Crystal & Symmetry & Theory & Result \\
\hline
monoclinic MgZn3Hg2S2Se4 & Cm & r2SCAN meta-GGA & unit cell volume 581.9 Å³; number of atoms in the cell 24 \\
HfNbO4 & Pmmn & MACE-MPA-0 (machine-learned potential) & unit cell volume (Z = 2) 133.5 Å³ \\